compound	space group	case	theory	remark	result
Sr4Sn2Se9	Pbam	-	r²SCAN+rVV10	-	me*[001] 0.37 m0; electron effective mass along a 0.52 m0; electron effective mass along the b axis 2.5 m0
cubic Cd8Te7Se	F-43m, #216	holes	r²SCAN + SOC	The undoped crystal's own electrons and holes change the coefficient by 10 μV/K or more up to 10¹⁸ per cm³ at 900 K, and the second set's often at heavier doping and lower temperature too. Those values hang on the gap, and on giving electrons and holes the same relaxation time. r2SCAN usually makes a gap too narrow. HSE06 gives these bands a gap of 1.12 eV	maximum power factor per unit relaxation time (PF/τ) at room temperature 5.8 ×10¹⁰ W/(m K² s); maximum power factor per unit relaxation time (PF/τ) at 600 K 16 ×10¹⁰ W/(m K² s); maximum power factor per unit relaxation time (PF/τ) at 900 K 27 ×10¹⁰ W/(m K² s)
monoclinic Zr3Pd4As4	Pm, #6	-	r²SCAN	-	plasma energy 1.03 eV; root mean square (RMS) electron velocity on the Fermi surface 2.66 ×10⁵ m/s; ρ·λ 132 ×10⁻¹⁶ Ω m²; minimum plasma energy ħω_p 0.82 eV; Drude plasma energy (maximum over directions) 1.14 eV; electrical resistivity times electron mean free path (ρ·λ) for transport along the best axis 101 ×10⁻¹⁶ Ω m²
hexagonal Ru3Pt	P-6m2, #187	99Ru Mössbauer effect	r²SCAN	-	average Mössbauer isomer shift (IS) referenced to ruthenium metal -0.03 mm/s
Rb2ZrTiS5	Cmc21	-	r²SCAN	-	r2SCAN gap without SOC 1.89 eV
rhombohedral Sc2HfVO6	R3, #146	-	HSE	-	calculated lowest direct bandgap 3.05 eV; calculated Eg^SOC 2.90 eV
hexagonal Ni6Ge2As	P-62m, #189	-	r²SCAN	-	3d-projected local density of states at the Fermi level per eV per nickel atom 0.22; 4s-projected local density of states at the Fermi level per eV per germanium atom 0.038; 4p-projected local density of states at the Fermi level per eV per germanium atom 0.17; 4s-projected local density of states at the Fermi level per eV per arsenic atom 0.019; 4p-projected local density of states at the Fermi level per eV per arsenic atom 0.14
PdCuPO	P4/nmm	-	HSE	-	near-Fermi-level density of states (DOS, window half-width ≈ 0.2 eV) 0.405 states/eV per atom
cubic MoRu2Zn	Fm-3m, #225	-	r²SCAN	-	N(EF) 0.19 per eV per atom
Lu2Ru0.5Ti1.5O7	Fd-3m, #227	statistically disordered mixed crystal	r²SCAN	-	ρ_calc 7.71 g/cc
film of cubic RbMnF3(100) on cubic InAs(100)	-	-	r²SCAN+rVV10	-	shortest film–substrate distance 2.27 Å; interface dipole -1.58 eV
triclinic CsAg2CrCl8	P-1, #2	-	r²SCAN+U+rVV10	-	asymptotic Curie temperature -23 K